Calculated properties

## BaMgF6 (space group C2/m)
r2SCAN meta-GGA results
energy above hull: 87 meV/atom
cohesive energy: 4.07 eV/atom
density: 3.92 g/cm³

## Ca(NH2SO3)2·4H2O (space group C2/c)
r²SCAN+rVV10 results
energy above hull: 65 meV/atom
cohesive energy: 3.98 eV/atom
density: 2.08 g/cm³

## Cu2MgV2O8 (space group P2_1/c)
r2SCAN meta-GGA results
energy above hull: 2 meV/atom
cohesive energy: 5.29 eV/atom
density: 4.12 g/cm³

## AgInZrS4 (space group Imma)
r2SCAN meta-GGA results
energy above hull: 17 meV/atom
cohesive energy: 4.33 eV/atom
density: 4.62 g/cm³